First-principles data

Q: What does r2SCAN+rVV10 give for amorphous In60Sn35Ga5 oxide (remark: a learned potential made the glass)?
A: The amorphous limit of thermal conductivity (Cahill–Pohl) at 300 K is 0.91 W/m-K, the high-temperature amorphous limit of thermal conductivity (Cahill–Pohl) is 1.0 W/m-K, the longitudinal sound speed cL is 5.08 km s⁻¹ and the vT is 2.55 km s⁻¹.

Task: estimate the r2SCAN+rVV10 result for amorphous Zr47Si29Y24 oxide (remark: a learned potential made the glass).
Answer: amorphous limit of thermal conductivity (Cahill–Pohl) at 300 K 1.0 W/m-K, high-temperature amorphous limit of thermal conductivity (Cahill–Pohl) 1.2 W/m-K, longitudinal sound speed cL 5.83 km s⁻¹ and vT 3.03 km s⁻¹

Task: estimate the r2SCAN+rVV10 result for a-Se62As31Ge7 (remark: a learned potential made the glass; its conductivities tend to be high).
Answer: amorphous limit of thermal conductivity (Cahill–Pohl) at 300 K 0.24 W/m-K, high-temperature amorphous limit of thermal conductivity (Cahill–Pohl) 0.24 W/m-K, longitudinal sound speed cL 2.07 km s⁻¹ and vT 1.07 km s⁻¹

Q: What does r2SCAN+rVV10 give for a-Al0.73La0.27O0.64N0.57 (remark: a learned potential made the glass)?
A: The amorphous limit of thermal conductivity (Cahill–Pohl) at 300 K is 1.1 W/m-K, the high-temperature amorphous limit of thermal conductivity (Cahill–Pohl) is 1.3 W/m-K, the longitudinal sound speed cL is 6.45 km s⁻¹ and the vT is 3.44 km s⁻¹.

Task: estimate the r2SCAN+rVV10 result for amorphous Ta52Sc26Hf17Si5 oxide (remark: a learned potential made the glass).
Answer: amorphous limit of thermal conductivity (Cahill–Pohl) at 300 K 0.88 W/m-K, high-temperature amorphous limit of thermal conductivity (Cahill–Pohl) 0.97 W/m-K, longitudinal sound speed cL 4.63 km s⁻¹ and vT 2.44 km s⁻¹

Q: What does r2SCAN+rVV10 give for a-Si0.95H0.05 (density 2.404 g/cm³) (remark: a learned potential made the glass)?
A: The amorphous limit of thermal conductivity (Cahill–Pohl) at 300 K is 1.1 W/m-K, the high-temperature amorphous limit of thermal conductivity (Cahill–Pohl) is 1.3 W/m-K, the longitudinal sound speed cL is 7.87 km s⁻¹ and the vT is 4.41 km s⁻¹.

Task: estimate the r2SCAN+rVV10 result for a-La2O3-SiO2-ZrO2-Sc2O3 (molar ratio 35.3:33.1:23:8.6) (remark: a learned potential made the glass).
Answer: amorphous limit of thermal conductivity (Cahill–Pohl) at 300 K 0.88 W/m-K, high-temperature amorphous limit of thermal conductivity (Cahill–Pohl) 0.98 W/m-K, longitudinal sound speed cL 5.18 km s⁻¹ and vT 2.62 km s⁻¹

Q: What does r2SCAN+rVV10 give for a-Te48As30Ge11Si11 (remark: a learned potential made the glass; its conductivities tend to be high)?
A: The amorphous limit of thermal conductivity (Cahill–Pohl) at 300 K is 0.27 W/m-K, the high-temperature amorphous limit of thermal conductivity (Cahill–Pohl) is 0.27 W/m-K, the longitudinal sound speed cL is 2.34 km s⁻¹ and the vT is 1.27 km s⁻¹.

Q: What does r2SCAN+rVV10 give for amorphous SrO/MgO-doped SiO2 (14 mol% SrO and 9 mol% MgO) (remark: a learned potential made the glass)?
A: The amorphous limit of thermal conductivity (Cahill–Pohl) at 300 K is 0.98 W/m-K, the high-temperature amorphous limit of thermal conductivity (Cahill–Pohl) is 1.1 W/m-K, the longitudinal sound speed cL is 5.44 km s⁻¹ and the vT is 3.21 km s⁻¹.

Q: What does r2SCAN+rVV10 give for a-Te64As21Si15 (remark: a learned potential made the glass; its conductivities tend to be high)?
A: The amorphous limit of thermal conductivity (Cahill–Pohl) at 300 K is 0.23 W/m-K, the high-temperature amorphous limit of thermal conductivity (Cahill–Pohl) is 0.24 W/m-K, the longitudinal sound speed cL is 2.16 km s⁻¹ and the vT is 1.17 km s⁻¹.

Q: What does r2SCAN+rVV10 give for amorphous PbO-doped HfO2 (7 mol% PbO) (remark: a learned potential made the glass)?
A: The amorphous limit of thermal conductivity (Cahill–Pohl) at 300 K is 0.89 W/m-K, the high-temperature amorphous limit of thermal conductivity (Cahill–Pohl) is 0.98 W/m-K, the longitudinal sound speed cL is 4.66 km s⁻¹ and the vT is 2.44 km s⁻¹.

Q: What does r2SCAN+rVV10 give for amorphous Ge17S50Te33 (remark: a learned potential made the glass; its conductivities tend to be high)?
A: The amorphous limit of thermal conductivity (Cahill–Pohl) at 300 K is 0.28 W/m-K, the high-temperature amorphous limit of thermal conductivity (Cahill–Pohl) is 0.28 W/m-K, the longitudinal sound speed cL is 2.35 km s⁻¹ and the vT is 1.29 km s⁻¹.

Task: estimate the r2SCAN+rVV10 result for a-N46Si54 (density 2.782 g/cm³) (remark: a learned potential made the glass).
Answer: amorphous limit of thermal conductivity (Cahill–Pohl) at 300 K 1.5 W/m-K, high-temperature amorphous limit of thermal conductivity (Cahill–Pohl) 2.1 W/m-K, longitudinal sound speed cL 9.49 km s⁻¹ and vT 5.58 km s⁻¹

Q: What does r2SCAN+rVV10 give for amorphous Si62B22C10N6 at 2.080 g/cm³ (remark: a learned potential made the glass)?
A: The amorphous limit of thermal conductivity (Cahill–Pohl) at 300 K is 1.1 W/m-K, the high-temperature amorphous limit of thermal conductivity (Cahill–Pohl) is 1.4 W/m-K, the longitudinal sound speed cL is 7.77 km s⁻¹ and the vT is 4.66 km s⁻¹.

Q: What does r2SCAN+rVV10 give for a-Hf0.89Zr0.11O2 (remark: a learned potential made the glass)?
A: The amorphous limit of thermal conductivity (Cahill–Pohl) at 300 K is 0.92 W/m-K, the high-temperature amorphous limit of thermal conductivity (Cahill–Pohl) is 1.0 W/m-K, the longitudinal sound speed cL is 4.87 km s⁻¹ and the vT is 2.50 km s⁻¹.

Q: What does r2SCAN+rVV10 give for a-S58Se24Ge18 (remark: a learned potential made the glass; its conductivities tend to be high)?
A: The amorphous limit of thermal conductivity (Cahill–Pohl) at 300 K is 0.28 W/m-K, the high-temperature amorphous limit of thermal conductivity (Cahill–Pohl) is 0.29 W/m-K, the longitudinal sound speed cL is 2.30 km s⁻¹ and the vT is 1.23 km s⁻¹.

Task: estimate the r2SCAN+rVV10 result for a-B0.4C0.55H0.05 (density 2.449 g/cm³) (remark: a learned potential made the glass).
Answer: amorphous limit of thermal conductivity (Cahill–Pohl) at 300 K 1.9 W/m-K, high-temperature amorphous limit of thermal conductivity (Cahill–Pohl) 3.9 W/m-K, longitudinal sound speed cL 12.3 km s⁻¹ and vT 7.16 km s⁻¹

Q: What does r2SCAN+rVV10 give for a-GeO2-PbO-Al2O3 (molar ratio 53.8:38.7:7.5) (remark: a learned potential made the glass)?
A: The amorphous limit of thermal conductivity (Cahill–Pohl) at 300 K is 0.56 W/m-K, the high-temperature amorphous limit of thermal conductivity (Cahill–Pohl) is 0.59 W/m-K, the longitudinal sound speed cL is 3.22 km s⁻¹ and the vT is 1.73 km s⁻¹.

Task: estimate the r2SCAN+rVV10 result for a-In0.78Zn0.13Sn0.09O1.48 (remark: a learned potential made the glass).
Answer: amorphous limit of thermal conductivity (Cahill–Pohl) at 300 K 0.90 W/m-K, high-temperature amorphous limit of thermal conductivity (Cahill–Pohl) 1.0 W/m-K, longitudinal sound speed cL 5.02 km s⁻¹ and vT 2.49 km s⁻¹

Q: What does r2SCAN+rVV10 give for a-Se52As39Te9 (remark: a learned potential made the glass; its conductivities tend to be high)?
A: The amorphous limit of thermal conductivity (Cahill–Pohl) at 300 K is 0.27 W/m-K, the high-temperature amorphous limit of thermal conductivity (Cahill–Pohl) is 0.27 W/m-K, the longitudinal sound speed cL is 2.24 km s⁻¹ and the vT is 1.19 km s⁻¹.

Task: estimate the r2SCAN+rVV10 result for amorphous GeO2-doped SiO2 (14 mol% GeO2) (remark: a learned potential made the glass).
Answer: amorphous limit of thermal conductivity (Cahill–Pohl) at 300 K 0.99 W/m-K, high-temperature amorphous limit of thermal conductivity (Cahill–Pohl) 1.1 W/m-K, longitudinal sound speed cL 5.54 km s⁻¹ and vT 3.28 km s⁻¹

Q: What does r2SCAN+rVV10 give for a-Al2O3-Y2O3 (25 mol% Y2O3, balance Al2O3) (remark: a learned potential made the glass)?
A: The amorphous limit of thermal conductivity (Cahill–Pohl) at 300 K is 1.3 W/m-K, the high-temperature amorphous limit of thermal conductivity (Cahill–Pohl) is 1.6 W/m-K, the longitudinal sound speed cL is 6.83 km s⁻¹ and the vT is 3.71 km s⁻¹.

Q: What does r2SCAN+rVV10 give for a-HfO2-Nb2O5-WO3-ZrO2 (molar ratio 35.4:14.3:26.3:24) (remark: a learned potential made the glass; the cells have voids)?
A: The amorphous limit of thermal conductivity (Cahill–Pohl) at 300 K is 0.78 W/m-K, the high-temperature amorphous limit of thermal conductivity (Cahill–Pohl) is 0.84 W/m-K, the longitudinal sound speed cL is 4.22 km s⁻¹ and the vT is 2.31 km s⁻¹.

Q: What does r2SCAN+rVV10 give for a-Te38Se35Si15Ge12 (remark: a learned potential made the glass; its conductivities tend to be high)?
A: The amorphous limit of thermal conductivity (Cahill–Pohl) at 300 K is 0.23 W/m-K, the high-temperature amorphous limit of thermal conductivity (Cahill–Pohl) is 0.23 W/m-K, the longitudinal sound speed cL is 2.11 km s⁻¹ and the vT is 1.11 km s⁻¹.